crystal	symmetry	method	Λ at κ_cum/κ_L = 0.5 (r2SCAN phonon BTE, 300 K) [nm]	fractional four-phonon contribution to the inverse lifetime of heat-carrying phonons at 300 K from Boltzmann transport theory at the r2SCAN level [%]
zirconium gold sulfide Zr3AuS	Cmcm, #63	r2SCAN+rVV10	15.9	6.8
Ge7Se	Cmcm, #63	r2SCAN+rVV10	51.2	14.5